{"formula": "ScAl(BO3)2", "sg": "R-3, #148", "xc": "PET-MAD, quasi-harmonic to first order (on a structure that the potential relaxed and DFT didn't)", "direction-averaged linear CTE at room temperature (MLIP) [×10⁻⁶ K⁻¹]": 4.6, "mean linear thermal expansion coefficient from 300 to 1000 K predicted by a machine-learning potential [×10⁻⁶ K⁻¹]": 6.1, "Grüneisen parameter γ at room temperature (MLIP)": 0.89, "axial thermal expansivity along a at room temperature using a machine-learned force field [×10⁻⁶ K⁻¹]": 4.8, "b-axis CTE at room temperature (ML potential) [×10⁻⁶ K⁻¹]": 4.8, "thermal expansion coefficient along the c axis at room temperature from a machine-learned potential [×10⁻⁶ K⁻¹]": 4.2}
{"formula": "SiP2", "sg": "Pmc21, #26", "xc": "a learned potential, quasi-harmonic to first order, on a structure that the potential relaxed and DFT didn't", "direction-averaged linear CTE at room temperature (MLIP) [×10⁻⁶ K⁻¹]": 5.7, "mean linear thermal expansion coefficient from 300 to 1000 K predicted by a machine-learning potential [×10⁻⁶ K⁻¹]": 6.4, "Grüneisen parameter γ at room temperature (MLIP)": 0.27, "constant-volume temperature derivative of pressure at room temperature from a machine-learned force field [MPa/K]": 0.43, "axial thermal expansivity along a at room temperature using a machine-learned force field [×10⁻⁶ K⁻¹]": 3.6, "b-axis CTE at room temperature (ML potential) [×10⁻⁶ K⁻¹]": 9.0}
{"formula": "Y2TiOs3Al8", "sg": "Cmcm, #63", "xc": "a learned potential, quasi-harmonic to first order, on a structure that the potential relaxed and DFT didn't", "direction-averaged linear CTE at room temperature (MLIP) [×10⁻⁶ K⁻¹]": 7.7, "mean linear thermal expansion coefficient from 300 to 1000 K predicted by a machine-learning potential [×10⁻⁶ K⁻¹]": 8.4, "Grüneisen parameter γ at room temperature (MLIP)": 1.35, "constant-volume temperature derivative of pressure at room temperature from a machine-learned force field [MPa/K]": 2.96, "axial thermal expansivity along a at room temperature using a machine-learned force field [×10⁻⁶ K⁻¹]": 8.6, "b-axis CTE at room temperature (ML potential) [×10⁻⁶ K⁻¹]": 11.1}
{"formula": "V3BN", "sg": "Cmcm", "xc": "a learned potential, quasi-harmonic to first order, on a structure that the potential relaxed and DFT didn't", "direction-averaged linear CTE at room temperature (MLIP) [×10⁻⁶ K⁻¹]": 5.4, "mean linear thermal expansion coefficient from 300 to 1000 K predicted by a machine-learning potential [×10⁻⁶ K⁻¹]": 6.8, "Grüneisen parameter γ at room temperature (MLIP)": 1.42, "constant-volume temperature derivative of pressure at room temperature from a machine-learned force field [MPa/K]": 4.31, "axial thermal expansivity along a at room temperature using a machine-learned force field [×10⁻⁶ K⁻¹]": 4.2, "b-axis CTE at room temperature (ML potential) [×10⁻⁶ K⁻¹]": 6.0}